DFT results

| crystal | symmetry | method | result |
|---|---|---|---|
| TaTi3Cu6Ga2 | Cm | PET-OMat-S (machine-learned potential) | cell volume (24 atoms) 343.0 Å³ |
| AuGa3 | Pm-3n | vdW-DF-cx | cell volume 146.1 Å³; number of formula units Z 2 |